DFT results

TiIr4Pt intermetallic in F-43m by r2SCAN -> cell volume V 375.4 Å³, number of formula units Z 4, volume per atom 15.64 Å³
TiNbN2 (titanium niobium nitride) in P4/nmm by r2SCAN -> unit cell volume (Z = 2) 81.20 Å³
HfWO5 (hafnium tungsten oxide) in Pm by SCAN -> unit cell volume (Z = 2) 177.0 Å³
TmAgTe2 in P-421m by MACE-MPA-0 (machine-learned potential) -> unit-cell volume (8 atoms) 232.5 Å³
NbVF6 (niobium vanadium fluoride) in P-1 by r2SCAN -> unit cell volume (8 atoms) 115.6 Å³
Rb5CuBiP (rubidium copper bismuth phosphide) in R3m by PBEsol -> unit cell volume (hexagonal axes) 870.3 Å³, number of formula units Z 3
C7H7N5O2S in P-1 by r2SCAN+rVV10 -> unit-cell volume 451.0 Å³, number of atoms in the cell 44, volume per atom 10.25 Å³
ZrNi2In3 intermetallic in P6/mmm by vdW-DF2 -> unit cell volume (Z = 1) 123.8 Å³, volume per atom 20.63 Å³
Nb2MoGe2 (niobium molybdenum germanide) in P4/mbm by r2SCAN -> cell volume V 162.2 Å³, number of formula units Z 2, volume per atom 16.22 Å³
Na2 Ni1 O8 Se2 in P-1 by r2SCAN+U -> unit cell volume 175.4 Å³, number of atoms in the cell 13
Co3B (cobalt boride) in Pnma by r2SCAN -> cell volume 147.8 Å³, number of formula units Z 4
SrMg2H6 in P-31m by r2SCAN -> unit-cell volume 116.5 Å³, number of formula units Z 1, volume per atom 12.94 Å³
HfNbW2Si2 (hafnium niobium tungsten silicide) in Amm2 by HISS -> volume of the conventional unit cell (Z = 2) 190.4 Å³
Mg3Hg intermetallic in I4/mmm by r2SCAN -> cell volume 168.2 Å³, number of formula units Z 2, volume per atom 21.02 Å³
S3 Sb1 Y4 in Cmmm by r2SCAN -> unit cell volume 372.8 Å³, number of formula units Z 2
Lu6 O12 Te1 in R-3 by HSE06 -> volume of the unit cell (hexagonal axes) 743.0 Å³, number of atoms in the cell 57, volume per atom 13.04 Å³